Simulation summary

Compound & Space group & Theory & Result \\
\hline
Ir3CuAl3 & R3m & DFT (r2SCAN) & volume of the conventional unit cell (hexagonal axes) 296.1 Å³; number of atoms in the cell 21 \\
molybdenum vanadium oxide (MoV$_{3}$O$_{8}$) & Cm & vdW-DF-C09 & volume of the conventional unit cell 271.9 Å³; number of formula units Z 2 \\
Ca$_{4}$N$_{4}$SeS & C2 & DFT (r2SCAN) & volume of the conventional unit cell 361.0 Å³; number of formula units Z 2; volume per atom 18.05 Å³ \\
intermetallic ZrZnAl & Imma & DFT (r2SCAN) & volume of the conventional unit cell (Z = 4) 204.4 Å³ \\
hafnium scandium iron antimonide (HfSc$_{5}$FeSb$_{2}$) & Amm2 & MACE-MPA-0 (machine-learned potential) & volume of the conventional unit cell 390.6 Å³; number of formula units Z 2 \\
intermetallic CaNi$_{2}$AgZn$_{2}$ & P-3m1 & DFT (r2SCAN) & volume of the conventional unit cell (6 atoms) 99.43 Å³ \\
strontium bismuth niobium oxide (Sr$_{2}$BiNbO$_{6}$) & P4/mmm & LAK & volume of the conventional unit cell 157.0 Å³; number of atoms in the cell 10; volume per atom 15.70 Å³ \\
HfSiO$_{4}$ & F-43m & MACE-MPA-0+D3(BJ) (machine-learned potential) & volume of the conventional unit cell (24 atoms) 558.2 Å³; volume per atom 23.26 Å³ \\
intermetallic Sc$_{8}$Zr$_{2}$LiZn & I4/mmm & DFT (r2SCAN) & volume of the conventional unit cell (Z = 2) 546.9 Å³ \\
intermetallic WMoRu$_{5}$Ir & C2 & MACE-MPA-0 (machine-learned potential) & volume of the conventional unit cell 697.3 Å³; number of formula units Z 6 \\
indium gallium aluminum antimonide (In$_{3}$GaAl$_{2}$Sb$_{6}$) & P-4m2 & MACE-MPA-0 (machine-learned potential) & volume of the conventional unit cell 393.9 Å³; number of atoms in the cell 12; volume per atom 32.83 Å³ \\
cubic PbRbBr$_{3}$ & - & DFT (PBEsol) & volume of the conventional unit cell (Z = 1) 202.5 Å³ \\